DFT results

[DFT-r2SCAN] BiPtSe (P2_13, no. 198): first moment of the normalized bismuth partial phonon density of states = 100 cm^-1, first moment of the normalized platinum partial phonon density of states = 98 cm^-1, first moment of the normalized selenium partial phonon density of states = 142 cm^-1
[r2SCAN+rVV10 with HSE06 band edges] AuCl (I41/amd), Se on Cl's site: unpaired electron count at charge 0 = 1, unpaired electron count at charge -1 = 0.00
[DFT (LDA)] iron carbodiimide (FeCN2) (P-6m2, no. 187): density of electronic states g(E) within roughly 0.4 eV on either side of the Fermi level = 0.425 states/eV per atom, maximum site-projected spin moment = 3.394 μB
[DFT-r2SCAN] Mg12PtIn3 (P4/mmm): R at λ = 450 nm = 78 %, R at λ = 550 nm = 81 %, R at λ = 633 nm = 84 %, R at λ = 650 nm = 85 %
[diffusion Monte Carlo on cohesion (with LDA's fixed nodes, against r2SCAN)] CaMg2P2 (P-3m1, no. 164): cohesive energy correction ΔE_coh from diffusion quantum Monte Carlo = -0.15 eV atom⁻¹
[DD-RSH-CAM] BaCu2O2 (I41/amd), Cu on Ba's site: ε(2−/3−) − Ev = 3.21 eV, Ec − ε(2−/3−) = 0.31 eV
[PET-MAD-S 1.6 (machine-learned potential)] SnAl2GeP4 (Amm2, no. 38), Amm2 atomic arrangement with 100% mixed pairs: polycrystalline shear wave velocity = 3.035 km/s, ΘD (elastic) = 361.5 K
[DFT-r2SCAN] RhPdZnSn (I-4m2, no. 119): electric field gradient Vzz at Rh = 3.37 ×10²¹ V/m², rhodium electric field gradient (EFG) asymmetry parameter = 0.00, electric field gradient Vzz at Pd = 4.87 ×10²¹ V/m², palladium electric field gradient (EFG) asymmetry parameter = 0.00, Pd NQCC (absolute value) = 77.7 MHz, highest ν_NQR(Pd) = 23.3 MHz
[r2SCAN with HSE06 band edges] SrCuAs (P6_3/mmc, no. 194), Gd incorporated on the Sr sublattice (Gd_Sr) (remark: further charges may be stable): unpaired electron count excluding 4f shells at charge +1 = 0.00, unpaired electron count excluding 4f shells at charge 0 = 1
[DFT-r2SCAN] cubic double perovskite Sr2WCdO6 (Fm-3m): ρ = 6.771 g/cc, mean nearest-neighbour distance = 2.138 Å, a = 8.226 Å, ⟨d⟩ from the W site to its 6 NNs = 1.907 Å
[r2SCAN+rVV10] K2MgSnSe4 (I-42m, no. 121): ΔHf = -1.18 eV atom⁻¹
[DFT-r2SCAN] SrPtSi (P213), neutral Pt vacancy, Pt-rich: defect formation energy = 3.54 eV
[r2SCAN+rVV10] La3YSb2 (Ibam, no. 72): V/N = 32.0 A^3/atom
[DFT-r2SCAN] NiZrSe2 (P2/m): stiffness matrix element C46 = 15.8 GPa
[DFT-HSE06] C4H18Cl6Hg3N2O2S2 (P-1, no. 2): calculated band gap = 4.05 eV
[r2SCAN and r2SCAN+rVV10] Mo3Te4Se2 (P-6m2, no. 187): max. polar LO freq. = 337 cm^-1
[DFT-HSE06] KNa3Cu2As2 (Pm, no. 6): calculated band gap = 1.21 eV
[DFT-r2SCAN] Y3PtGe3 (C2/m, no. 12): Fermi-level DOS projected onto Y 4d orbitals (per eV per Y atom) = 0.70, Fermi-level DOS projected onto Pt 5d orbitals (per eV per Pt atom) = 0.25, Fermi-level DOS projected onto Ge 4s orbitals (per eV per Ge atom) = 0.016, Fermi-level DOS projected onto Ge 4p orbitals (per eV per Ge atom) = 0.27
[DFT-PBEsol] BeCd2SeTe2 (I-4m2): calculated band gap = 0.94 eV
[DFT-r2SCAN] Rh2FeGa (P4/mmm, no. 123): position of the reflectivity dip = 500 nm, R at the reflectance dip = 55 %
[DFT-r2SCAN] Sc5RuIn2 (Pbam, no. 55): scandium 3d occupation number per atom = 1.8, mean energy of the filled scandium 3d states measured from the Fermi level = -1.53 eV, ruthenium 4d occupation number per atom = 7.5, mean energy of the filled ruthenium 4d states measured from the Fermi level = -2.14 eV, indium 5s occupation number per atom = 1.3, mean energy of the filled indium 5s states measured from the Fermi level = -5.96 eV
[HSE06+SOC] In2AlAs3 (I-4m2, no. 119), electrons as charge carriers: peak relaxation-time-normalized power factor at 900 K with S at least 100 μV K⁻¹ in absolute value = 5.1 ×10¹⁰ W/(m K² s)
[DFT-r2SCAN] Ta3NbGa2C2 (P3m1, no. 156): electric field gradient Vzz at Nb = 3.64 ×10²¹ V/m², niobium electric field gradient (EFG) asymmetry parameter = 0.00, Nb NQCC (absolute value) = 28.1 MHz, highest ν_NQR(Nb) = 4.69 MHz
[DFT-r2SCAN] Hf3NiBe2Al3 (P-62m, no. 189): DOS at the Fermi level (SOC included) = 0.31 per eV per atom, spin-orbit-corrected cohesive energy E_coh = 5.10 eV atom⁻¹